First-principles data

Calculations on MgCdHgSe3 (C222_1) (on the lattice of MgCdHgS3) with MN12-SX yield a calculated band gap of 2.37 eV.
Calculations on brownmillerite Sr2MnGaO5 with HSE06 yield a calculated band gap of 2.87 eV.
Calculations on Na3MoBr7 (Cm) with HSE06 yield a calculated band gap of 1.45 eV.
Calculations on LiSiNO (Pmmn) with RS-DDH yield a calculated band gap of 6.45 eV.